crystal	symmetry	theory	result
VZr2C2N	I4/mmm	r2SCAN meta-GGA	unit cell volume (12 atoms) 142.4 Å³; volume per atom 11.87 Å³
La6TbSe8	Fm-3m	r2SCAN+rVV10	volume of the conventional unit cell 1770 Å³; number of atoms in the cell 60
InNb6S8	P-6	r2SCAN meta-GGA	unit cell volume 275.1 Å³; number of atoms in the cell 15
Al8AuAgNi2Sr4	Cm	MACE-MPA-0 (machine-learned potential)	volume of the unit cell 709.5 Å³; number of formula units Z 2
B1 CsCl	-	DFT-LDA	cell volume (8 atoms) 310.4 Å³
Sc2Ge2Te5	P-3m1	r2SCAN meta-GGA	volume of the conventional unit cell (9 atoms) 264.1 Å³
Cs2CdBr4	Ama2	DFT (PBE)	volume of the unit cell 1309 Å³; number of atoms in the cell 28; volume per atom 46.76 Å³
GaIn2Se4	P3m1	optB88-vdW	unit cell volume (7 atoms) 204.9 Å³
Co10Mo2Gd	Immm	PBE+U	volume of the unit cell (26 atoms) 333.3 Å³
PbTaSe2	P-6m2	AM05	conventional cell volume 95.12 Å³; number of formula units Z 1; volume per atom 23.78 Å³
Ga2SrBaSi2	P4mm	HSE06 hybrid DFT	unit cell volume (6 atoms) 159.1 Å³
YCdAsO	P4/nmm	HSE06 hybrid DFT	unit cell volume 151.8 Å³; number of formula units Z 2; volume per atom 18.97 Å³